Simulation summary

Within r2SCAN+rVV10, C6H2Cl2INO2 (#62) is found to have an average Bader volume of C of 9.7 Å^3, an average Bader volume of H of 5.9 Å^3, an average Bader volume of O of 16.4 Å^3, an average Bader volume of N of 6.6 Å^3, an average Bader volume of I of 42.6 Å^3 and an average Bader volume of Cl of 29.3 Å^3.